Computed values

compound & space group & method & result \\
\hline
potassium barium cadmium arsenide (K2BaCdAs2) & Pmc2_1, No. 26 & r²SCAN+rVV10 & E_hull 0.0 meV per atom; cohesive energy Ec 2.73 eV/atom; ρ 4.39 g cm⁻³ \\
strontium ruthenium nitride (Sr5Ru2N7) & P-1, No. 2 & r²SCAN & E_hull 0.0 meV per atom; cohesive energy Ec 4.58 eV/atom; ρ 5.06 g cm⁻³ \\
RbKNpBr6 & P-31c & r²SCAN+U & E_hull 29 meV per atom; ρ 3.67 g cm⁻³ \\
C6H8CoO4 & C2/c & r²SCAN+rVV10 & E_hull 110 meV per atom; cohesive energy Ec 4.84 eV/atom; ρ 2.00 g cm⁻³ \\
C5H5F5O2Zn & P-1, No. 2 & r²SCAN+rVV10 & E_hull 354 meV per atom; cohesive energy Ec 4.40 eV/atom; ρ 2.28 g cm⁻³ \\
cesium silver bromide (Cs4AgBr3) & Cmmm, No. 65 & r²SCAN+rVV10 & E_hull 96 meV per atom; cohesive energy Ec 2.79 eV/atom; ρ 3.79 g cm⁻³ \\
C30H39N3O7 & P1 & r²SCAN+rVV10 & E_hull 157 meV per atom; cohesive energy Ec 4.76 eV/atom; ρ 1.33 g cm⁻³ \\
Sr3PaV2O9 & P1 & r²SCAN+U & E_hull 25 meV per atom; ρ 6.22 g cm⁻³; formation enthalpy with spin-orbit coupling -3.222 eV/atom \\